With r²SCAN+rVV10, we obtain for Ge2SeI2 (R-3m) a volume per atom of 29.6 Å3/atom.

Calculations on beta-LiAsSe₂ with r²SCAN + SOC (remark: The undoped crystal's own electrons and holes change the coefficient by 10 μV/K or more up to 10¹⁹ per cm³ at 900 K, and the second set's often at heavier doping and lower temperature too. Those values, of which some even have their sign reversed, hang on the gap, and on giving electrons and holes the same relaxation time. r2SCAN usually makes a gap too narrow. HSE06 gives these bands a gap of 1.21 eV) yield an intrinsic Seebeck coefficient along the direction of highest electrical conductivity at 600 K of -562 μV K⁻¹, an intrinsic Seebeck coefficient along the direction of highest electrical conductivity at 900 K of -423 μV K⁻¹, a 600 K undoped thermopower along the axis of second-highest σ of -22 μV K⁻¹, a 900 K undoped thermopower along the axis of second-highest σ of -100 μV K⁻¹, an intrinsic thermopower along the third most conductive direction at 600 K of 414 μV K⁻¹ and an intrinsic thermopower along the third most conductive direction at 900 K of 268 μV K⁻¹.

Calculations on YCuW₂O₈ (P1̄) with HSE yield a calculated direct band gap of 2.671 eV.

With the study of a defect (r²SCAN, against HSE06's band edges), we obtain for vanadium incorporated on the Ga sublattice in cubic gallium arsenide an E_form (mid-gap Fermi level, growth conditions favoring the defect) of 1.18 eV.

Calculations on Cd₃ZnS₄ (P4̄3m) with r²SCAN yield a mass density of 4.63 g/cm³, a decomposition energy ΔEd (compound minus competing phases) of 13 meV per atom and an energy of cohesion of 2.90 eV atom⁻¹.

With r²SCAN, we obtain for Ba₂ZnF₆ (I4/mmm) a mass density of 5.56 g/cm³, a decomposition energy ΔEd (compound minus competing phases) of 4 meV per atom and an energy of cohesion of 4.87 eV atom⁻¹.

With r²SCAN, we obtain for double perovskite Sr₂InOsO₆ an absolute value of eQV_zz/h at the indium nucleus of 15.6 MHz and a highest pure quadrupole resonance frequency of indium of 2.52 MHz.

Calculations on Y₂Th (R3̄m) with r²SCAN yield a modulus of elasticity in shear of 32 GPa and an E of 78 GPa.

Calculations on LiSrBi (Pnma) (600 K) with r²SCAN+rVV10 yield a phonon thermal conductivity along the a axis of 1.2 W/mK, a κL,b of 1.4 W/mK and a lattice thermal conductivity along the c axis of 0.91 W/mK.

Calculations on Tl₄ThTe₄ (C2/m) with r²SCAN+rVV10 yield a nearest-neighbour bond length d(Th–Te) of 3.10 Å and a nearest-neighbour bond length d(Tl–Te) of 3.18 Å.

Calculations on HfMoAl (Imma) with r²SCAN yield a stiffness coefficient c11 of 287 GPa, a stiffness coefficient c12 of 92.6 GPa, a stiffness coefficient c13 of 117 GPa, a stiffness coefficient c22 of 264 GPa, a stiffness coefficient c23 of 125 GPa and a stiffness coefficient c33 of 248 GPa.

With HSE, we obtain for Co₂STe (P4̄m2) a wavenumber of the lowest-lying optical phonon at the Brillouin zone centre (negative if imaginary) of 79.76 1/cm.

With r²SCAN, we obtain for NbFeSi (Pnma) a stiffness coefficient c11 of 329 GPa, a stiffness coefficient c12 of 167 GPa, a stiffness coefficient c13 of 91.3 GPa, a stiffness coefficient c22 of 270 GPa, a stiffness coefficient c23 of 121 GPa and a stiffness coefficient c33 of 295 GPa.

Calculations on KTi₆S₈ (P3̄) with r²SCAN yield a reflectivity at 450 nm of 37 %, a reflectivity at 550 nm of 34 %, a reflectivity at 633 nm of 42 % and a reflectivity at 650 nm of 42 %.

Calculations on CdEr₃N (Pm3̄m) with GGA-PBEsol yield a mass density of 9.638 g/cm³, an average nearest-neighbor distance of 2.580 Å, a lattice parameter a of 4.766 Å and an average distance from the Er site to its 2 nearest neighbors of 2.383 Å.

With r²SCAN, we obtain for In₇GeIrO₈ (F4̄3m) (600 K) a lattice thermal conductivity of 2.7 W/mK, a lattice thermal conductivity κ_pure of isotopically pure material of 2.7 W/mK, a lattice thermal conductivity at a crystallite size of 100 nm of 1.9 W/mK, a lattice thermal diffusivity αL of 1.0 mm²/s, a volumetric specific heat at constant volume of 2.56 MJ/(m³ K) and a heat-capacity-weighted phonon–phonon linewidth in per cent of frequency of 7.9.

Calculations on the (100) surface of AlWO4 (Cmmm) (ending in O over AlWO2) with r²SCAN+U yield a surface energy σ of 1.96 J m-2.

Calculations on LiTl2ScCl6 (Fm-3m) with r²SCAN+rVV10 yield a modulus of elasticity in shear of 17.1 GPa, an E of 43.7 GPa, a Poisson's ratio of 0.28, a mass density of 4.58 g/cm³, a K of 32.5 GPa and a universal anisotropy factor AU of 0.00. In the lab, LiTl2ScCl6 (phase not stated) shows a density of 4.43 g/cm³ (single crystal, undoped).

With HSE, we obtain for a pair made of an interstitial H atom and F incorporated on the S sublattice in 2H-molybdenum disulfide (P6₃/mmc) a metastable (+2/+1) charge transition level above the VBM of 0.37 eV and a metastable (+2/+1) charge transition level below the CBM of 1.07 eV.

Calculations on Sr2N2S (C2/c) with r²SCAN yield a stiffness coefficient c46 of -12.8 GPa.

With GGA-PBEsol, we obtain for Cu₂ZnGeTe₃S (Cm) (+1.2% [010] uniaxial strain) (remark: without LO-TO splitting) an ω_max(Γ) of 303 1/cm.

With optB88-vdW, we obtain for InAl₄P₄Sb (R3m) a calculated direct band gap of 0.745 eV.

With GAM, we obtain for a neutral I vacancy (next to 1 Ge and 2 Sr) in a sheet of SrGe₂I₆ (27-atom host supercell) (remark: doubtful) an EA of 3.82 eV.

Calculations on Mg₂Ir₂Si₃ (C2/m) with r²SCAN yield a N(EF) including spin-orbit coupling of 0.24 per eV per atom and a cohesive energy with SOC of 4.88 eV atom⁻¹.

Calculations on LaAcCr₂O₈ (I4̄m2) with r²SCAN+U yield a magnetic moment per atom of 0.00 μB/atom.

Calculations on C₁₇H₁₃F₄NOS (P1̄) with r²SCAN+rVV10 yield a valence-band hole effective mass at an angle of 15° to a of 2.4 m_0 and a m* of holes at 7° from the c-axis of 14 m_0.

With r²SCAN+rVV10, we obtain for a random mixed crystal of (Bi₀.₇₅As₀.₂₅)₂S₃ (Pnma) an E_mix of 0.6 meV per atom, a ΔH_mix/[x(1 − x)] of 0.008 eV per shared site, a mass density of 6.02 g/cm³ and a V/V_Vegard − 1 of 1.5 %.

With GGA-PBEsol, we obtain for MgNbZnNi (F4̄3m) a bulk modulus B0 of 135 GPa.

Calculations on K2SrV4O12 (P4/nbm) with r²SCAN yield a K/μ of 1.78, a longitudinal sound velocity of 5.08 km/s, a transverse acoustic velocity of 2.88 km/s, a vm of 3.20 km/s, a Debye temperature (ΘD) of 373 K and an amorphous limit of the lattice thermal conductivity of 0.92 W/mK.

With r²SCAN+U shifted to the HSE06 gap, we obtain for Li3Cr2VO6 (C2/m) a photon energy hν at the 1 per micron onset of direct absorption of 3.16 eV, a calculated optical absorption onset relative to Eg of 0.16 eV, a photon energy hν at the 10 per micron onset of direct absorption of 3.16 eV, a 589 nm absorption coefficient due to k-conserving transitions of 0.00 per μm and an ideal solar cell efficiency for a 0.5 μm thick absorber with direct absorption only of 2.4 %.

Calculations on LuScNb₂Si₂ (P2₁/m) with r²SCAN yield a mean density of states in a window of roughly ±0.4 eV centred on EF of 0.677 states/eV per atom.

With PET-OMat-S+D3(BJ) (machine-learned potential), we obtain for CuAgB₂S₄ (I4̄) (+2.4% biaxial strain parallel to (100), zero out-of-plane strain) a strain-induced change in total energy of 12.00 meV per atom and a direction-averaged in-plane stress σip (positive for tension) of 5.164 GPa.